Calculated properties

According to r²SCAN, AuH2Zr3 (P4_2/mmc, no. 131) has a net magnetization of 0.00 μ_B/atom.

At the r²SCAN level, lithium barium hydride (LiBaH3) (Pm-3m, no. 221) shows a calculated direct band gap of 3.17 eV.

At the PBE0@PBE level, CNNaO (R3m, no. 160) shows a calculated smallest valence-to-conduction band gap at the same k-point of 6.823 eV.

According to r²SCAN, MnP-type iron monophosphide (Pnma, no. 62) has a theoretical density of 6.36 g/cm^3, an E_hull (compound itself excluded from the hull) of -74 meV/atom, a crystal binding energy relative to isolated atoms of 4.47 eV/atom and an electronic density of states at the Fermi level N(E_F) of 0.10 per eV per atom. Experimentally, it has a density of 6.24 g/cm³ (X-ray).

At the PBE+D3(BJ) level, a 2D slab of rhombohedral tungsten disulphide (3-layer slab) shows a cleaving energy of 0.59 J m-2.

According to PBE, C5HfHoTa3 (Cm, no. 8) has a theoretical density of 12.96 g/cm^3, an E_hull (compound itself excluded from the hull) of 45 meV/atom and an electronic density of states at the Fermi level N(E_F) of 0.27 per eV per atom.

According to PBEsol, Mg5O6Zn (P31m, no. 157) ((10-10) biaxial strain, ε = +2%) has a m_e* of 0.32 m_0.

At the r2SCAN+rVV10 level, Cl5CuLi4 (C2/c, no. 15) shows an electron effective mass for density of states calculations of 0.83 m_0, a lightest principal electron mass of 0.40 m_0, an effective electron mass m_n* in the direction of largest mass of 6.29 m_0, an interband spacing to the next-higher band at the electron band edge of 1.87 eV, a hole density-of-states effective mass of 1.94 m_0 and a hole effective mass in the lightest direction of 0.70 m_0.

At the PBE0@PBE level, δ-BrH4N(1 1 0) (slab thickness = 5.6 Å) shows a surface ionization potential (IP) of 6.95 eV.

At the RPBE level, WMoO6 (Amm2) (+3% uniaxial strain along [010]) (remark: doubtful) shows a reciprocal of the direction-averaged inverse hole effective mass of 1.780 m_0.

According to PBE, ordered W0.5Mo0.5Al5 (P312, no. 149) (uniaxial strain ε = -0.5% along [1-100]) has a lattice parameter a of 4.895 Å, a unit cell dimension c of 8.892 Å, a theoretical density of 4.931 g/cm^3, a mean nearest-neighbor separation of 2.753 Å, a min. Mo–1NN distance of 2.750 Å and a distance from Mo to its farthest first-shell neighbor of 2.836 Å.

At the PBEsol level, CuRhRuTa (P4mm, no. 99) (in the unit cell of TaRuRhAl) shows a calculated band-gap energy of 0.00 eV.

At the r²SCAN level, IrSi2Tc (Fm-3m, no. 225) shows an electrical resistivity at 300 K of 5.7 μΩ·cm.

According to PW91, a 2D slab of GaHO2 has an ionization potential (IP) of 5.88 eV.

According to r2SCAN+rVV10, gamma-silver tungsten oxide has a formation energy of -1.40 eV/atom. When Ag2WO4 (phase not stated) is measured, the formation enthalpy is -221.2 kcal/mol (298 K).

According to HSE06, MgBeC (P63/mmc) has a calculated direct band gap of 2.52 eV.

According to r2SCAN+U, Li17Mn7O25Se (Cm, no. 8) has a theoretical density of 3.88 g/cm^3 and an E_hull (compound itself excluded from the hull) of 65 meV/atom.

At the r²SCAN level, cerium disilicide (CeSi2) (P6/mmm, no. 191) shows a volume of 19.7 Å3/atom.

At the r²SCAN level, Co3Fe3Si4 (C2/m, no. 12) shows a theoretical density of 7.19 g/cm^3, an E_hull (compound itself excluded from the hull) of 54 meV/atom, a crystal binding energy relative to isolated atoms of 5.02 eV/atom and an electronic density of states at the Fermi level N(E_F) of 0.27 per eV per atom.

According to r²SCAN, ordered Na0.5Li0.5MgF3 (R3, no. 146) has an electronic contribution to the dielectric constant from r2SCAN of 1.91.

At the r²SCAN level, Sc2RuAl3 (P63/mmc) (remark: the magnetic order is undecided) shows a maximum local magnetic moment of 0.12 Bohr magnetons, a magnetic polarization J of 0.05 T, a magnitude of the spin polarisation of the Fermi-level density of states of 20 % and an energetic preference for ferromagnetism over the lowest-lying alternative ordering of 1 meV per magnetic atom.

At the r²SCAN level, BeNa2O4Si (I-4, no. 82) shows a net magnetization of 0.00 μ_B/atom.

According to r²SCAN, SrMgVN3 (C2/c) has a volume of 12.4 Å3/atom.

According to PBE, Al2O13Ta4 (C2/m, no. 12) has a calculated direct band gap of 3.79 eV.